EuAgSF (space group P4/nmm) was studied in HSE06, where its lowest optical phonon at the zone centre (negative if imaginary) equals 38.46 cm⁻¹.

Within PBEsol, TaNiSi (space group F-43m) (5 GPa) is found to have a lowest optical phonon at the zone centre (negative if imaginary) of 250.2 cm⁻¹, an electron-phonon coupling constant λ of 1.024 and an electrons' mean free path at 300 K of 1.784 nm.

Within r2SCAN, ordered Mg0.25Hg0.25Zn0.5Te (space group P-4m2) is found to have a lowest optical phonon at the zone centre (negative if imaginary) of 26.64 cm⁻¹.

Ca3SiO5 (space group P-43m) (on the lattice of Ca3GeO5) was studied in r2SCAN, where its lowest optical phonon at the zone centre (negative if imaginary) equals 156.0 cm⁻¹, its mean electronic relative permittivity equals 3.086, its long-wavelength refractive index (mean over directions) equals 1.757 and its birefringence (extraordinary less ordinary index) equals 0.000. In the lab, unstrained Ca3SiO5 (alite) shows a refractive index of 1.718 (at 589 nm). In the lab, unstrained Ca3SiO5 (phase not stated) shows a size of the birefringence of 0.009.

ScPtPdIn (space group F-43m) ((111)-plane biaxial strain: -3.6%, cell clamped out of plane) was studied in r2SCAN, where its lowest optical phonon at the zone centre (negative if imaginary) equals 94.70 cm⁻¹.

Rh2AgGa3 (space group P4/mmm) was studied in SevenNet-l3i5 (machine-learned potential) (remark: doubtful: it relaxed to a cell whose proportions differ from the given one's by over 8%), where its lowest optical phonon at the zone centre (negative if imaginary) equals 22.53 cm⁻¹.

ordered Na0.5Li0.5BeSb (space group P-3m1) was studied in PBEsol, where its lowest optical phonon at the zone centre (negative if imaginary) equals 50.45 cm⁻¹, its mean electronic relative permittivity equals 10.76 and its long-wavelength refractive index (mean over directions) equals 3.281.

magnesium telluride (space group R-3m) (-1% uniaxial strain parallel to [11-20]) was studied in PET-OMat-S+D3(BJ) (machine-learned potential), where its lowest optical phonon at the zone centre (negative if imaginary) equals 62.60 cm⁻¹.

SiC2N4 (space group Pn-3m) (at 2 GPa) was studied in PBEsol, where its lowest optical phonon at the zone centre (negative if imaginary) equals -108.9 cm⁻¹, its mean electronic relative permittivity equals 2.618, its long-wavelength refractive index (mean over directions) equals 1.618 and its birefringence (extraordinary less ordinary index) equals 0.000.

Within PET-MAD-S 1.6+D3(BJ) (machine-learned potential), cinnabar (mercury(II) sulfide) (biaxial ε_∥ = -0.8%, (11-20) plane) is found to have a lowest optical phonon at the zone centre (negative if imaginary) of 39.97 cm⁻¹.

2H-niobium(IV) sulfide ((0001)-plane biaxial strain: +2.4%, cell clamped out of plane) was studied in r2SCAN+D3(BJ), where its lowest optical phonon at the zone centre (negative if imaginary) equals 31.27 cm⁻¹.

Within PBEsol, Ni2AuCd (space group P4/mmm) is found to have a lowest optical phonon at the zone centre (negative if imaginary) of 87.17 cm⁻¹.